Simulation summary

Task: estimate the r2SCAN result for the (11-1) surface of Cu2ZnSiTe2S2 [C2].
Answer: γ_surf 0.3 J/m²

Q: What does HSE06 give for the (11-20) surface of GdCuGe [P63/mmc] (6.3 Å film) (remark: doubtful: it includes the strain energy of another functional's geometry)?
A: The γ_surf is 1.6 J/m².

Task: estimate the r2SCAN result for the (101) surface plane of Be₃SiAs₂Se₂ [P4̄m2, tetragonal] (remark: may be polar).
Answer: γ_surf 0.9 J/m²

Q: What does PBEsol give for the (001) surface plane of Sb₃Te₂Se₂ [C2/m, monoclinic] (thickness t = 14.3 Å)?
A: The γ_surf is 0.2 J/m².

Q: What does r2SCAN give for the (101̄) surface plane of Nb₄₈FeSi₁₅ [P1, triclinic]?
A: The γ_surf is 2.5 J/m².

Task: estimate the r2SCAN result for the (112) surface plane of TiAl3-type TaPd₃ (outermost layer TaPd₃, subsurface TaPd₃).
Answer: γ_surf 2.0 J/m²

Task: estimate the r2SCAN result for the (101) surface plane of AgCu₂TaS₄ [P4̄2m, tetragonal] (outermost layer a half-occupied layer of AgCu, subsurface S).
Answer: γ_surf 0.5 J/m²

Q: What does r2SCAN give for the (001) surface plane of Fe₂₄AsSe₃S₂₀ [Cmm2, orthorhombic]?
A: The γ_surf is 0.0 J/m².